Calculated properties

trigonal Mg3PtAg2 [P-3m1] by r2SCAN meta-GGA => unit cell volume (12 atoms) 204.6 Å³
orthorhombic YFeO3 [Pnma] by BEEF-vdW => unit cell volume (20 atoms) 231.8 Å³
Pt8AgAu [P2/m] by HSE06 hybrid DFT => unit cell volume 155.2 Å³, number of formula units Z 1
cubic Fe7Ni [Fm-3m] by DFT (PBEsol) (remark: not the ground state; doubtful) => unit cell volume (Z = 4) 328.6 Å³
M'-type YTaO4 by HSE06 hybrid DFT => unit cell volume 147.1 Å³, number of atoms in the cell 12
Ca4In3Ge4 [C2/m] by r2SCAN meta-GGA => unit cell volume 536.8 Å³, number of atoms in the cell 22
Sn3Ge5 [Cm] by SCAN => unit cell volume 437.7 Å³, number of atoms in the cell 16
La2AgAuSn4 [Amm2] by DFT (PBEsol) => unit cell volume (Z = 2) 398.7 Å³
trigonal Ca7Ag16CdTe16 [P-3m1] by HSEsol => unit cell volume (40 atoms) 1058 Å³, volume per atom 26.44 Å³
BeMg3Se2Te2 [Pmm2] by HSE12s => unit cell volume (Z = 1) 216.2 Å³
L12 Pd3Au by DFT (PBE) => unit cell volume (Z = 1) 63.76 Å³, volume per atom 15.94 Å³
tetragonal ordered Hf0.25Zr0.75O2 [P-4m2] by AM05 => unit cell volume 132.6 Å³, number of atoms in the cell 12
cubic Hg4PoTe3 [Pm-3m] by PET-MAD-S 1.6 (machine-learned potential) => unit cell volume (8 atoms) 230.7 Å³
tetragonal Sc3MnPd12 [P4/mmm] by r2SCAN meta-GGA => unit cell volume (Z = 1) 247.8 Å³
cubic AlN [F-43m] by PET-OMat-S+D3(BJ) (machine-learned potential) => unit cell volume 83.50 Å³, number of formula units Z 4
orthorhombic ordered Zn0.25Hg0.75Te [Amm2] by HSE06 hybrid DFT => unit cell volume (16 atoms) 568.7 Å³